Computed values

HfTiMo2Si4 (Pm) by PET-MAD-S 1.6 (machine-learned potential) (remark: doubtful: it relaxed to a cell whose proportions differ from the given one's by over 8%) → volume of the conventional unit cell 118.7 Å³, number of formula units Z 1